Y2FeCrO6 (P21/c), at 300 K
functional: r2SCAN+U
wavenumber below which modes carry 50% of the heat in a polycrystal with 100 nm grains: 90 cm-1
wavenumber below which modes carry 90% of the heat in a polycrystal with 100 nm grains: 268 cm-1